Computed values

GFN1-xTB (tight binding) predicts that InGaAlP$_3$ in Imm2, orthorhombic has a volume of the conventional unit cell of 277.7 Å³, a number of formula units Z of 2 and a volume per atom of 23.14 Å³.
optB86b-vdW predicts that Pb$_2$HgO$_2$Cl$_2$ in C2/m, monoclinic has a volume of the conventional unit cell of 305.8 Å³ and a number of formula units Z of 2.
HSE gives Na2ZnS2 in Ibam a volume of the conventional unit cell (20 atoms) of 425.8 Å³.
r2SCAN+D3(BJ) predicts that C$_8$H$_{18}$N$_2$Se$_4$ in C2/m, monoclinic has a volume of the conventional unit cell (Z = 2) of 747.5 Å³ and a volume per atom of 11.68 Å³.